Computed values

compound, case, method, E_C − E_D of interstitial hydrogen (HSE06) [eV], "HSE06 acceptor ionisation energy of the defect, measured from the top of the valence band [eV]", deepest defect transition level measured from the nearer of the VBM and CBM (HSE06) [eV], "formation energy of interstitial H⁺ at the valence band maximum (HSE06, relative to H2 gas) [eV]"
cubic perovskite CsCdF3, hydrogen interstitial, the study of a defect in HSE06 (with r2SCAN+rVV10's lattice and size correction), 0.87, 4.59, 0.87, -1.91